When K2Pt2In (#164) is calculated with r²SCAN+rVV10, the volume of the conventional unit cell is 182.5 Å³ and the number of formula units Z is 1.

When Ag2GaBS4 (#82) is calculated with DFT (PBEsol), the cell volume (Z = 2) is 291.8 Å³ and the volume per atom is 18.24 Å³.